Calculated properties

Task: estimate the DFT (r2SCAN) result for Zr3Rh2PdIn2Al (Amm2, orthorhombic).
Answer: elastic constant C11 150 GPa, elastic constant C12 113 GPa, elastic constant C13 123 GPa, elastic constant C22 214 GPa, elastic constant C23 96.7 GPa and elastic constant C33 226 GPa

Task: estimate the DFT (r2SCAN) result for Fe7PtN2 (Fm-3m, cubic).
Answer: elastic constant C11 339 GPa, elastic constant C12 145 GPa and elastic constant C44 74.0 GPa

Task: estimate the r2SCAN+rVV10 result for C10H11ClO2 (P-1).
Answer: elastic constant C44 4.7 GPa, elastic constant C55 2.7 GPa, elastic constant C66 8.5 GPa, elastic constant C14 -0.5 GPa, elastic constant C15 -1.6 GPa and elastic constant C16 -0.2 GPa

Q: What does DFT (r2SCAN) give for Zr3AlC (Cmcm)?
A: The elastic constant C11 is 261 GPa, the elastic constant C12 is 85.4 GPa, the elastic constant C13 is 72.4 GPa, the elastic constant C22 is 206 GPa, the elastic constant C23 is 76.2 GPa and the elastic constant C33 is 274 GPa.